| Crystal | Space group | Theory | Result |
|---|---|---|---|
| MgRuGa | Amm2 | PBEsol | unit cell volume (12 atoms) 175.6 Å³; volume per atom 14.63 Å³ |
| Ba6Sn5O16 | I4/mmm | r2SCAN | unit cell volume 793.8 Å³; number of formula units Z 2; volume per atom 14.70 Å³ |
| Sr(SH)I | P6_3mc | r2SCAN+rVV10 | cell volume 234.4 Å³; number of formula units Z 2 |
| HgMoSe2 | P-6m2 | r2SCAN+rVV10 | unit-cell volume (Z = 1) 89.72 Å³; volume per atom 22.43 Å³ |
| Pt3Mg3ZnSn | Pmm2 | LDA | unit cell volume (8 atoms) 129.4 Å³ |
| InNbO4 | Imm2 | PBE | cell volume 251.1 Å³; number of formula units Z 2 |
| Li2TlPO4 | I-42m | HSE06 | volume of the unit cell (16 atoms) 201.4 Å³ |
| Pd3In4 | C2/m | r2SCAN | volume of the conventional unit cell (14 atoms) 290.3 Å³ |
| CdPbAs2 | I-42d | PET-OMat-S+D3(BJ) (machine-learned potential) | unit cell volume (16 atoms) 478.4 Å³ |
| stishovite (SiO2) | - | PBEsol | unit cell volume 47.13 Å³; number of formula units Z 2; volume per atom 7.855 Å³ |
| TiTaC2 | Pmm2 | PBEsol | unit cell volume 44.04 Å³; number of formula units Z 1 |
| Rh4Pt2Al7 | R-3m | r2SCAN | volume of the conventional unit cell (hexagonal axes, 39 atoms) 555.4 Å³ |
| PtNiSi2 | Pmn2_1 | PET-OMAD-S (machine-learned potential) | unit-cell volume 107.5 Å³; number of atoms in the cell 8 |
| MgB2GeN4 | I-42m | LDA | conventional cell volume (Z = 2) 132.3 Å³; volume per atom 8.268 Å³ |
| K2Li2Te5 | Cmcm | r2SCAN+rVV10 | cell volume 1134 Å³; number of atoms in the cell 36 |
| LiLuZn2Te4 | R3m | r2SCAN+rVV10 | unit cell volume (hexagonal axes) 696.7 Å³; number of formula units Z 3 |